crystal & space group & theory & other spins edge below the valence band top [eV] & other spins edge above the conduction band bottom [eV] \\
\hline
CrSeBr & Pmmn & r2SCAN+rVV10 & 0.09 & 1.43 \\
MoKCs$_{2}$F$_{6}$ & Fm-3m & r2SCAN+U & 3.20 & 0.19 \\
CrCoMg$_{30}$O$_{32}$ & P4/mmm & r2SCAN+U & 0.78 & 0.75 \\
PaLa$_{2}$Cs$_{2}$S$_{6}$ & C2/m & r2SCAN+rVV10 & 2.30 & 0.07 \\
PuCa$_{6}$O$_{8}$ & Fm-3m & r2SCAN+U & 1.71 & 0.95 \\
Mn$_{2}$FeP$_{3}$O$_{12}$ & C2/c & r2SCAN+U & 0.98 & 2.45 \\
NaCuAlF6 & C2/c & r2SCAN+U & 0.53 & 3.25 \\
C$_{32}$H$_{26}$CoF$_{6}$N$_{4}$O$_{6}$ & P-1 & r2SCAN+rVV10 & 0.58 & 0.06 \\
Rb$_{2}$MoOF$_{5}$ & I4mm & r2SCAN+U & 2.46 & 0.59 \\
C$_{18}$H$_{16}$CoN$_{6}$O$_{2}$S$_{2}$ & P-1 & r2SCAN+rVV10 & 0.43 & 0.51 \\
strontium hexaferrite (SrM) & - & r2SCAN+U & 0.30 & 0.33 \\
Li$_{6}$MnFe$_{3}$P$_{6}$O$_{24}$ & P1 & r2SCAN+U & 0.50 & 0.77 \\